At the r2SCAN meta-GGA level, Ca2MoNi3P4 (space group P-4m2) (remark: metallic, and in good metals electrons carry most of the heat) shows a Pugh's ratio B/G of 1.97, a longitudinal elastic wave velocity (vl) of 6.40 km/s, a shear-wave speed cs of 3.52 km/s, an average sound speed v_avg of 3.93 km/s, a Debye temp. of 473 K and a theoretical minimum κL of 1.2 W m⁻¹ K⁻¹.
According to r2SCAN meta-GGA, Y2Mg2Ni15 (space group R-3m) has a number of electrons in occupied 4d states per Y atom of 2.3, a centroid of the occupied Y 4d PDOS (EF = 0) of -2.80 eV, a number of electrons in occupied 3d states per Ni atom of 8.9 and a centroid of the occupied Ni 3d PDOS (EF = 0) of -2.00 eV.
At the r2SCAN meta-GGA level, Ac3Al2RhO9 (space group P-3m1) shows a calculated Eg of 2.2 eV.
At the r²SCAN+rVV10 level, C6H6CdINO3 (space group P-1) shows an energy separation between the two highest valence bands of 0.08 eV.
At the r²SCAN+rVV10 with HSE06 band edges level, Au(100)/In4Se3(010) (remark: this method failed a lab check: a barrier's change between two metals on one substrate) shows an n-type Schottky barrier height of 0.303 eV and a p-type Schottky barrier height of 0.320 eV.
According to HSE06 hybrid DFT, the complex formed by hydrogen at an interstitial site and hydrogen at an interstitial site in InGaZnO4 (space group P2/m) (an ordered alloy) has a binding energy Eb for Fermi level at the valence band maximum (energy released on pairing) of -0.26 eV, a binding energy Eb for Fermi level in the middle of the gap (energy released on pairing) of -0.26 eV, a binding energy Eb for Fermi level at the conduction band minimum (energy released on pairing) of -0.26 eV and a binding energy Eb for neutral defects (energy released on pairing) of -0.26 eV.
According to rev-vdW-DF2, MgTe (space group R-3m) has a calculated Eg of 2.0 eV. In the lab, MgTe (zincblende, F-43m) shows a band gap of 3.4 eV (direct, low temperature).
At the r2SCAN meta-GGA level, Sc13Ag2 (space group P-1) shows a number of electrons per f.u. not assigned to any atom of 0.99.
According to HSE06 hybrid DFT, Zr2CoSi2 (space group Immm) (on the lattice of Zr2PdSi2) has a lowest optical phonon frequency at Γ (imaginary shown as negative) of 146.6 1/cm.
According to r²SCAN+rVV10, C4H10CaN8O6 (space group P-1) has a band-gap shift per unit pressure of -94.3 meV/GPa, a calculated change in band gap per unit volumetric strain of 2.37 eV, a calculated direct-gap volume deformation potential aV of 2.87 eV and a modulus of hydrostatic compression of 25.1 GPa.
At the r²SCAN+rVV10 level, C9H12Cu2N8O3 (space group P-1) shows a bulk modulus B of 16 GPa.
According to r2SCAN meta-GGA, TiPt9Cu2 (space group P4/mmm) has a calculated band gap including spin-orbit coupling of 0.00 eV.
According to PBEsol+DMFT, Co4Cu5Ni (space group P2/m) (-0.8% uniaxial strain along [100]) has a largest persistent d-electron local moment in the paramagnet of 1.258 μ_B, a largest instantaneous d-electron local moment of 1.709 μ_B and a quasiparticle mass enhancement of 3.777.
At the r2SCAN meta-GGA level, Sr2ZrSnO6 (space group P21/c) shows a Raman shift of the strongest line of 236 1/cm, a strongest Raman peak area as % of total spectral area of 16, a Raman scattering efficiency S of the strongest mode of 31 ×10⁻⁹ per cm per sr, a Raman scattering efficiency dS/dΩ summed over all modes of 200 ×10⁻⁹ per cm per sr and an isotropic average of the electronic dielectric tensor of 4.01.
According to r2SCAN meta-GGA, Ba3Pd4In2 (space group C2/m) has a 11 component of the elastic stiffness tensor in Voigt notation of 64.8 GPa, a 12 component of the elastic stiffness tensor in Voigt notation of 34.0 GPa, a 13 component of the elastic stiffness tensor in Voigt notation of 32.4 GPa, a 22 component of the elastic stiffness tensor in Voigt notation of 89.0 GPa, a 23 component of the elastic stiffness tensor in Voigt notation of 44.2 GPa and a 33 component of the elastic stiffness tensor in Voigt notation of 75.9 GPa.
According to r²SCAN+rVV10 with HSE06 band edges, selenium on the cadmium site in CdZnSe2 (space group R3m) (remark: further charges may be stable) has a charge-state transition level (+1/+2) referenced to the VBM of 0.20 eV, a charge-state transition level (+1/+2) under the CBM of 1.53 eV, a charge-state transition level (0/+1) referenced to the VBM of 0.50 eV, a donor ionization energy (0/+1) of 1.23 eV, a charge-state transition level (-2/0) referenced to the VBM of 1.47 eV and a charge-state transition level (-2/0) under the CBM of 0.26 eV.
At the r²SCAN+rVV10 shifted to the HSE06 gap level, PbGa2Se2S2 (space group Cccm) shows a refractive index along the a axis at 589 nm of 2.95, a RI at 589 nm (along b) of 2.99 and a refractive index along the c axis at 589 nm of 2.93.
At the r²SCAN+rVV10 shifted to the HSE06 gap level, BaAu2SiS4 (space group I222) shows a calculated optical absorption onset relative to Eg of 1.11 eV, a threshold energy for direct absorption of 10 per micrometer of 3.33 eV, a direct optical absorption coefficient α at λ = 589 nm of 0.00 per μm and an ideal solar cell efficiency for a 0.5 μm thick absorber with direct absorption only of 8.3 %.
According to PET-MAD-S 1.6 (machine-learned potential), Ti3Mo (space group Immm) has a Hill shear modulus of 50.03 GPa, a modulus of elasticity (Hill average) of 133.8 GPa, a polycrystalline Poisson's ratio ν (Hill average) of 0.337, a longitudinal wave velocity of the polycrystalline aggregate of 5.872 km/s, a vt (polycrystal) of 2.911 km/s and a ΘD (elastic) of 379.4 K. As measured, Ti0.75Mo0.25 (alloy, bcc (β), Im-3m) has a Debye temperature of 320 K (calorimetric, low-temperature specific heat).
At the DFT (PBEsol) level, Ag2GeTe3 (space group Cmc21) (-1.5% biaxial strain in the (100) plane) shows an average volume per atom of 30 Å^3/atom.
According to r2SCAN meta-GGA, Mg2AlGa3O8 (space group R-3m) has an electron effective mass m* of 0.32 m_0.
At the r²SCAN+U level, SrFe3O(PO4)3 (space group P21/m) shows a number of electrons in occupied 3d states per Fe atom of 5.6, a centre of gravity of the occupied Fe 3d states with respect to the top of the valence band of -5.73 eV, a number of electrons in occupied 3p states per P atom of 1.0, a centre of gravity of the occupied P 3p states with respect to the top of the valence band of -5.28 eV, a number of electrons in occupied 2p states per O atom of 5.1 and a centre of gravity of the occupied O 2p states with respect to the top of the valence band of -3.03 eV.
At the r2SCAN meta-GGA level, a dilute Cu solute in ScB9N (space group R-3m) (remark: it replaces Sc) shows a ΔH_sol at saturation of 0.06 eV and a misfit volume ΔV of -0.2 Å³ per solute atom.
At the PET-OMat-S (machine-learned potential) level, NbRuRhAl (space group P4mm) shows a Hill shear modulus of 72.30 GPa, a modulus of elasticity (Hill average) of 194.1 GPa, an elastic constant C11 of 276.2 GPa, an elastic constant C12 of 152.4 GPa, an elastic constant C13 of 180.8 GPa and an elastic constant C33 of 271.3 GPa.
According to HSE06 hybrid DFT, Mg2Be(CN2)3 (space group Pc) has a calculated smallest direct band-gap energy Eg,dir of 4.89 eV.
At the r2SCAN meta-GGA level, the (310) surface of IrAs3 (space group Im-3) (ending in half a plane of Ir over As) shows an outward displacement of the outermost Ir atoms relative to the slab centre of -0.33 angstrom.
At the SCAN+rVV10 level, PdAuAg2Ga6 (space group P2) (remark: doubtful: it includes the strain energy of another functional's geometry) shows an E_f of -0.1 eV per atom.
According to r²SCAN+rVV10 and r²SCAN, Al2SnTe (space group I-42d) has a 11 component of the elastic stiffness tensor in Voigt notation of 71.6 GPa, a 12 component of the elastic stiffness tensor in Voigt notation of 37.8 GPa, a 13 component of the elastic stiffness tensor in Voigt notation of 35.9 GPa, a 33 component of the elastic stiffness tensor in Voigt notation of 73.2 GPa, a 44 component of the elastic stiffness tensor in Voigt notation of 33.1 GPa and a 66 component of the elastic stiffness tensor in Voigt notation of 35.1 GPa.
According to r2SCAN meta-GGA, La2PtCuAu (space group P21/m) has a total DOS at the Fermi energy calculated with SOC of 0.62 per eV per atom.
According to r²SCAN with HSE06 band edges, the crystalline Ta3MoN4–a-HfSiO4 interface (remark: a learned potential made the glass; doubtful) has a p-type Schottky barrier height of 3.316 eV.
According to r²SCAN+rVV10, P6/mmm YSi2(10-10) on P42/mnm TiO2(100) has a minimum distance across the interface d_min of 1.68 angstrom and an interface dipole of -0.89 eV.
At the r2SCAN meta-GGA level, YMg4Ni2 (space group P42/mnm) shows a zz component of the Ni electric-field-gradient tensor in its principal axis system of 2.74 ×10²¹ V/m², an asymmetry parameter η of the Ni EFG tensor of 0.47, a magnitude of CQ(Ni) of 10.7 MHz and a position of the highest-frequency peak in the nickel NQR spectrum of 5.57 MHz.